First-principles data

Q: What does r²SCAN give for monoclinic digallium trisulfide [Cc]?
A: The unit-cell volume is 439.4 Å³ and the number of atoms in the cell is 20.

Q: What does SCAN give for AlBiS [Cmc21]?
A: The unit-cell volume (12 atoms) is 328.5 Å³.

Task: estimate the GGA-PBEsol result for AgRu₃ [Cmmm].
Answer: unit-cell volume 112.1 Å³ and number of atoms in the cell 8

Q: What does r²SCAN give for Zn₃NiRh₂ [P-3m1]?
A: The unit-cell volume is 153.3 Å³ and the number of atoms in the cell is 12.

Task: estimate the r2SCAN+rVV10 result for TlGeF₃ [P1].
Answer: unit-cell volume (Z = 1) 96.40 Å³

Q: What does r2SCAN-L give for NbGa [Cmcm]?
A: The unit-cell volume (8 atoms) is 132.4 Å³.

Task: estimate the EAM (force field) result for NiPd [R-3m].
Answer: unit-cell volume (hexagonal axes) 79.22 Å³, number of atoms in the cell 6 and volume per atom 13.20 Å³

Q: What does BLYP give for tolbachite (copper dichloride) [C2/m] (remark: it relaxed far from the starting structure)?
A: The unit-cell volume (Z = 2) is 568.8 Å³.

Task: estimate the r²SCAN result for Ag₂SrAs₂ [I4/mmm].
Answer: unit-cell volume (10 atoms) 222.4 Å³

Task: estimate the r2SCAN+rVV10 result for CdNaAs [Pnma].
Answer: unit-cell volume (12 atoms) 267.2 Å³

Task: estimate the LDA result for Al₃CoTaTi [Amm2].
Answer: unit-cell volume (Z = 2) 169.9 Å³

Task: estimate the GFN1-xTB (tight binding) result for In₆P₄SbAs [Pm].
Answer: unit-cell volume 334.3 Å³ and number of atoms in the cell 12

Q: What does r²SCAN give for Mn₂GeN₃ [Cmc2₁]?
A: The unit-cell volume is 280.1 Å³, the number of atoms in the cell is 24 and the volume per atom is 11.67 Å³.

Q: What does r²SCAN give for AgAlPbSe4 [I-4]?
A: The unit-cell volume (Z = 2) is 396.8 Å³.

Task: estimate the HSE03 result for Tl₂Ga₂In₃P₇ [R3m].
Answer: unit-cell volume (hexagonal axes) 1036 Å³ and number of formula units Z 3

Q: What does r²SCAN give for PdScSi [Pnma]?
A: The unit-cell volume is 198.4 Å³ and the number of atoms in the cell is 12.

Q: What does r²SCAN give for FeCo2Zn [Fm-3m]?
A: The unit-cell volume (16 atoms) is 182.2 Å³.

Q: What does GGA-PBEsol give for potassium yttrium tetrafluoride [R-3m]?
A: The unit-cell volume (hexagonal axes) is 282.0 Å³ and the number of atoms in the cell is 18.

Q: What does r²SCAN give for Cu3Si [P4/mmm]?
A: The unit-cell volume is 47.30 Å³ and the number of atoms in the cell is 4.

Task: estimate the PET-OMat-S+D3(BJ) (machine-learned potential) result for MgB₂Cl₈ [P-3m1].
Answer: unit-cell volume 269.9 Å³ and number of formula units Z 1

Q: What does GGA-PBEsol give for Zn₃Mg₃B₂N₆ [I4mm]?
A: The unit-cell volume (28 atoms) is 290.5 Å³.

Q: What does MACE-MPA-0 (machine-learned potential) give for GaLaCaO₄ [I4mm]?
A: The unit-cell volume (Z = 2) is 182.9 Å³.

Task: estimate the GGA-PBEsol result for Ga₃ScN₃As [P3m1].
Answer: unit-cell volume (Z = 1) 116.1 Å³

Task: estimate the r2SCAN+D3(BJ) result for PtSn₂S₆ [C2/m].
Answer: unit-cell volume (Z = 2) 388.8 Å³ and volume per atom 21.60 Å³